Calculated properties

| Compound | Space group | Case | Functional | Remark | Result |
|---|---|---|---|---|---|
| CrB-type VB (101)/CuZn (110) interface | - | - | r2SCAN+rVV10 | - | interface separation energy 3.12 J m⁻²; work of adhesion (limited to the metal's work of cohesion) 3.12 J m⁻²; contact angle (CA) 21 degrees; interface spacing 1.70 Å |
| BaZn<sub>9</sub>Al<sub>4</sub> intermetallic | I4/mcm, tetragonal | - | r²SCAN | - | spectral width of the hyperbolic regime 0.00 eV; interband ε<sub>2</sub> averaged over 800–2500 nm 85 |
| strontium lutetium aluminum oxide Sr<sub>6</sub>Lu<sub>2</sub>Al<sub>4</sub>O<sub>15</sub> | C2, monoclinic | - | r²SCAN | - | number of electrons in occupied 5d states per Lu atom 1.3; band center ε_5d − E<sub>VBM</sub> of occupied Lu states -2.31 eV; number of electrons in occupied 4f states per Lu atom 14; band center ε_4f − E<sub>VBM</sub> of occupied Lu states -1.18 eV; number of electrons in occupied 3p states per Al atom 0.7; band center ε_3p − E<sub>VBM</sub> of occupied Al states -2.58 eV |
| delafossite CuCoO<sub>2</sub> | R-3m, rhombohedral | - | r2SCAN+U | - | pressure derivative of the band gap 7.6 meV/GPa; calculated bandgap volume deformation potential α<sub>V</sub> -1.48 eV; calculated derivative of the smallest direct gap with respect to ln V -3.05 eV; hydrostatic bulk modulus 194 GPa |
| potassium hexafluoroniobate | P4<sub>2</sub>/mcm, tetragonal | electrons | HSE06 + SOC | The electrons are so heavy that they may hop rather than move in bands, which the calculation assumes | maximum PF/τ at room temperature 2.7 ×10¹⁰ W/(m K² s); maximum PF/τ at 600 K 1.6 ×10¹⁰ W/(m K² s); maximum PF/τ at 900 K 1.1 ×10¹⁰ W/(m K² s) |
| Hg<sub>4</sub>SeS<sub>3</sub> | Pmn2<sub>1</sub>, orthorhombic | (110) surface plane | r2SCAN+rVV10 | perhaps lowered by a distortion | surface energy per unit area 0.3 J m⁻² |
| C<sub>9</sub>H<sub>5</sub>N | P-1, triclinic | at 2 GPa | HISS | - | calculated minimum vertical band gap 4.141 eV |
| BaGeAs<sub>2</sub> | I-42d, tetragonal | (110) surface plane, 13.2 Å film | HSE06 | - | calculated energy band gap 1.2 eV |
| FrTaB<sub>2</sub>O<sub>6</sub> | Pmn2<sub>1</sub>, orthorhombic | - | r2SCAN shifted to the HSE06 gap | - | long-wavelength index of refraction 1.78; high-frequency dielectric constant ε<sub>∞</sub> 3.18; index of refraction n for 589 nm light 1.81; optical birefringence (λ → ∞) 0.026; birefringence Δn at 589 nm 0.034; Abbe number V<sub>d</sub> 39 |
| Aurivillius-phase SrBi2Ta2O9 | Cmc21 | - | r²SCAN | - | hole eff. mass (b direction) 2.9 m_0; hole effective mass along c 3.5 m_0; hole effective mass along [100] 6.9 m_0 |
| lead zinc chloride PbZnCl<sub>4</sub> | I4<sub>1</sub>/amd, tetragonal | - | r2SCAN+rVV10 | - | distance to the convex hull 41 meV per atom; crystal binding energy relative to isolated atoms 3.07 eV atom⁻¹; theoretical density 4.06 g/cm^3; DFT+SOC formation energy -1.346 eV atom⁻¹ |
| MgCu2SiSeTe3 | Cm | - | HSE06 | - | calculated energy band gap 1.7 eV |
| RbTlIn<sub>2</sub>ICl<sub>3</sub> | Pm, monoclinic | - | LDA | doubtful: it includes the strain energy of another functional's geometry | ΔH<sub>f</sub> -1.1 eV atom⁻¹ |
| Nb<sub>2</sub>FePt intermetallic | P4/mmm, tetragonal | - | r2SCAN + SOC | - | orbital magnetic moment of platinum with spins along c -0.002 Bohr magnetons; orbital moment per Nb atom (M ∥ a) -0.001 Bohr magnetons; orbital moment per Fe atom (M ∥ a) 0.041 Bohr magnetons |
| MgZnPbCrO<sub>6</sub> | R3, rhombohedral | - | HLE17 | doubtful | electron effective mass 4.53 m_0 |
| Ba<sub>4</sub>ClF<sub>7</sub> | Pm, monoclinic | - | PET-MAD-S 1.6 (machine-learned potential) | - | ΔH<sub>f</sub> -4.0 eV atom⁻¹ |